[Boltzmann equation in PET-MAD, on a structure that the potential relaxed and DFT didn't, with Sc's mass set to 102.9] LaScSe3 (Pnma, orthorhombic), temperature: 300, grain: 10, mass of: Sc, mass: 102.9: average lattice thermal conductivity at room temperature from the Boltzmann transport equation (machine-learned potential, mass of one element changed) = 1.34 W/m·K, lattice thermal conductivity along the most conductive direction at room temperature from the Boltzmann transport equation (machine-learned potential, atomic mass of one element changed) = 1.84 W/m·K, smallest eigenvalue of κ_lat (MLIP, phonon BTE, T = 300 K, one element's mass altered) = 1.05 W/m·K, κ_L,max/κ_L,min at room temperature with the mass of one element altered (MLIP, BTE) = 1.75, isotopically pure κ_lat at room temperature (orientational average, phonon BTE, machine-learned force field, mass substitution on one element) = 1.35 W/m·K, average phonon linewidth-to-frequency ratio at room temperature from the Boltzmann transport equation using a machine-learned potential with the mass of one element altered = 2.03 %
[Boltzmann equation in PET-MAD, on a structure that the potential relaxed and DFT didn't, with Zr's mass set to 47.9] Li4ZrTi3Pd4In4 (P-43m, cubic), temperature: 300, mass of: Zr, mass: 47.9: average lattice thermal conductivity at room temperature from the Boltzmann transport equation (machine-learned potential, mass of one element changed) = 3.43 W/m·K, lattice thermal conductivity along the most conductive direction at room temperature from the Boltzmann transport equation (machine-learned potential, atomic mass of one element changed) = 3.43 W/m·K, smallest eigenvalue of κ_lat (MLIP, phonon BTE, T = 300 K, one element's mass altered) = 3.43 W/m·K, κ_L,max/κ_L,min at room temperature with the mass of one element altered (MLIP, BTE) = 1.00, isotopically pure κ_lat at room temperature (orientational average, phonon BTE, machine-learned force field, mass substitution on one element) = 3.47 W/m·K, average phonon linewidth-to-frequency ratio at room temperature from the Boltzmann transport equation using a machine-learned potential with the mass of one element altered = 1.55 %